DFT results

dihafnium nitride (#166) / HSE06 (remark: doubtful: it includes the strain energy of another functional's geometry) / energy relative to the P-3m1 structure 113.6 meV/atom